compound	space group	case	functional	remark	result
orthorhombic Ag2 I4 K1 Tl1	I222, No. 23	-	r²SCAN+rVV10	-	band centre from the valence band top (filled shells, Ag 4d) -3.32 eV; electrons per atom (filled shells, I 5p) 5.4; band centre from the valence band top (filled shells, I 5p) -1.94 eV
orthorhombic Cs1 F5 Tc1	Pmc21, No. 26	-	HSE06 hybrid DFT	-	calculated band gap 4.23 eV
monoclinic As5 Ca1 Co4 Ge1 Na1 Ti2 W2	Pm, No. 6	-	r2SCAN meta-GGA	-	formation energy -0.48 eV/atom
monoclinic C64 Mg1 O64 Ru15	C2/m, No. 12	-	r²SCAN+rVV10	-	volume 15.2 Å³/atom
monoclinic Cl4 Hg1 Pb1	C2/c, No. 15	-	r²SCAN+rVV10	-	electron effective mass 0.80 m_e
cubic Hg8 S1 Se7	F-43m, No. 216	-	r²SCAN+rVV10	-	formation energy -0.22 eV/atom
tetragonal Cu1 In1 Se4 Sn1	I-4, No. 82	-	first-order quasi-harmonic phonons in HSE06 (with r²SCAN's k-mesh correction)	-	volume at 300 K with vibrations by HSE06 27.71 Å³ per atom; share of the positive part of the expansion at 300 K that modes with a negative Grüneisen parameter cancel, by HSE06 2 %
tetragonal Mg2 Po1 Te1	I-42d, No. 122	-	HSE06+D3	-	formation energy -0.82 eV/atom
trigonal Ca3 Mg4 Y2	P-3m1, No. 164	(0001) face, 10.2 Å thin film	GGA-PBEsol	doubtful	density of states within about 0.2 eV of the Fermi level 1.026 states/eV per atom
monoclinic Pt2 S6 Zr1	C2/m, No. 12	atomically thin sheet, 2-layer stack	SevenNet-l3i5+D3(BJ) (machine-learned potential)	-	cleavage energy 0.54 J/m2
monoclinic As1 C1 Na1 O7 Sn1	P21, No. 4	-	r2SCAN meta-GGA	-	field gradient Vzz (C) 2.64 ×10²¹ V/m²; field gradient's asymmetry (C) 0.76; field gradient Vzz (As) -2.72 ×10²¹ V/m²; field gradient's asymmetry (As) 0.76; quadrupole coupling size (As) 20.4 MHz; highest NQR line (As) 11.2 MHz
CsCl-type YAl	-	-	GAM	-	formation energy -0.30 eV/atom
orthorhombic Li1 O4 P1 V1	Cmcm, No. 63	-	r²SCAN+U	-	calculated least direct gap 3.37 eV
orthorhombic Lu2 O4 Sr1	Pnma, No. 62	Lu antisite on the Sr site (Lu_Sr)	DD-RSH-CAM	further charges may be stable	transition level above valence band (+1/-1) 6.24 eV; transition level below conduction band (+1/-1) 0.54 eV
tetragonal Ge1 Ir4 Ti1 Zn2	P4/mmm, No. 123	-	r2SCAN meta-GGA	-	elastic constant (C11) 372 GPa; elastic constant (C12) 145 GPa; elastic constant (C13) 241 GPa; elastic constant (C33) 239 GPa; elastic constant (C44) 109 GPa; elastic constant (C66) 96.7 GPa
monoclinic Dy1 K2 Te4 Tm1	P2/m, No. 10	-	r²SCAN+rVV10	4f levels left out	energy above hull 0.0 meV/atom; density 5.56 g/cm³; formation energy with spin-orbit coupling -1.628 eV/atom
monoclinic Pd1 Rh1 Te4	P2/m, No. 10	-	r²SCAN+rVV10	-	unscreened plasma energy of free electrons 4.48 eV; least unscreened plasma energy over polarisations 3.58 eV; lowest plasmon 18.94 eV; plasmonic quality −ε1/ε2 at 633 nm 0.24; sunlight absorbed by an opaque piece 37 %; daylight through a 10 nm film 19 %
tetragonal Bi1 Mg2 Sn1	P4/mmm, No. 123	-	r²SCAN+rVV10	-	states at the Fermi level per eV per atom of its element (Sn 5s) 0.053; states at the Fermi level per eV per atom of its element (Sn 5p) 0.58; states at the Fermi level per eV per atom of its element (Bi 6s) 0.032; states at the Fermi level per eV per atom of its element (Bi 6p) 0.34
Sm-type Y	R-3m	-	r2SCAN meta-GGA	-	elastic constant (C11) 83.1 GPa; elastic constant (C12) 27.9 GPa; elastic constant (C13) 16.1 GPa; elastic constant (C33) 83.5 GPa; elastic constant (C44) 25.2 GPa; elastic constant (C14) 4.8 GPa
monoclinic B4 C1	Cm, No. 8	B vacancy (V_B), 2a position with (x, y, z) = (0.69, 0, 0.81)	HSE06 hybrid DFT	further charges may be stable	transition level above valence band (+1/0) 0.57 eV; transition level below conduction band (+1/0) 3.22 eV; transition level above valence band (0/-1) 1.15 eV; transition level below conduction band (0/-1) 2.64 eV
triclinic Co3 O12 Sc1 Sr6	P1, No. 1	-	r²SCAN+U	-	bulk modulus 131 GPa
triclinic In2 S3 Se1 Zn1	P1, No. 1	holes	HSE06 with spin–orbit coupling	-	highest power factor over relaxation time (with a coefficient of at least 100 microvolt per K, 300 K) 7.1 ×10¹⁰ W/(m K² s)
C3H5N9	P-1	-	r²SCAN+rVV10	-	electron mass (at 2° from a) 1.5 m_e; electron mass (at 6° from the normal to the ac plane) 4.7 m_e; electron mass (at 3° from the normal to the ab plane) 11 m_e
Ba3FeSbO7	I4mm	at 600 K	r²SCAN+U	-	median speed (heat carriers along the worst direction) 2.2 km/s; median lifetime (heat carriers along the worst direction) 18 ps